DFT results

ZrSnSi2Se6 (space group Pc, No. 7) by r²SCAN+rVV10 -> net moment 0.00 μB/formula unit
Sr3Mn2FeO9 (space group P3m1, No. 156) by DFT (r2SCAN) (remark: another spin order may be lower) -> net moment 4.00 μB/formula unit
BiTeI (space group P3m1, No. 156) by r²SCAN+rVV10 -> net moment 0.00 μB/formula unit
Co2PaReO8 (space group Cmmm, No. 65) by r²SCAN+U -> net moment 0.00 μB/formula unit
CrRu (space group Pm-3m, No. 221) by r²SCAN-L (remark: other calculations of this phase find no net moment) -> net moment 2.07 μB/formula unit
BaCaPd2O5 (space group Aem2, No. 39) by DFT (r2SCAN) -> net moment 0.00 μB/formula unit
FePdNi (space group Imm2, No. 44) by DFT (PBEsol) -> net moment 3.70 μB/formula unit
Fe2Pd3Ni3 (space group Pmmm, No. 47) by HISS (remark: doubtful: it relaxed to a cell whose proportions differ from the given one's by over 8%) -> net moment 10.36 μB/formula unit
Ti2Ru3O10 (space group Cmmm, No. 65) by DFT (r2SCAN) -> net moment 0.04 μB/formula unit
Tl2NiMnCl6 (space group P4/mbm) by r²SCAN+U -> net moment 0.00 μB/formula unit
CsBeSbSiTe2 (space group P2221) by HSE06+D3 -> net moment 0.00 μB/formula unit
Gd3Sc3IrPd2 (space group P-62m, No. 189) by DFT (PBE) -> net moment 23.05 μB/formula unit
Cd3MnS4 (space group P-43m) by DFT (r2SCAN) -> net moment 0.00 μB/formula unit
Pa4C3 (space group R-3m, No. 166) by DFT (r2SCAN) -> net moment 0.00 μB/formula unit
Y2CoSiI2 (space group R3m, No. 160) by DFT (r2SCAN) (remark: the magnetic order is undecided) -> net moment 0.56 μB/formula unit
Sr23O22(O2)2 (space group P4mm) by DFT (r2SCAN) (remark: the magnetic order is undecided) -> net moment 2.00 μB/formula unit
orthorhombic Y2TiO5 by DFT (r2SCAN) -> net moment 0.00 μB/formula unit
RhVSe4 (space group P-42m, No. 111) by DFT (PBEsol) -> net moment 0.00 μB/formula unit
Mn4GeSi3 (space group R3) by DFT (r2SCAN) -> net moment 8.2 μB/formula unit
Na3CrSiCO7 (space group P21/m, No. 11) by DFT (r2SCAN) (remark: other calculations of this phase find no net moment) -> net moment 3.00 μB/formula unit
SrZnO2 (space group Pnma) by r²SCAN+rVV10 -> net moment 0.00 μB/formula unit
Co3B (space group Pnma, No. 62) by DFT-LDA -> net moment 3.09 μB/formula unit
Cs5TaCu2P4 (space group P21/c, No. 14) by DFT (r2SCAN) -> net moment 0.00 μB/formula unit
TiV3O8 (space group P2/m) by SCAN (remark: another spin order may be lower) -> net moment 3.0 μB/formula unit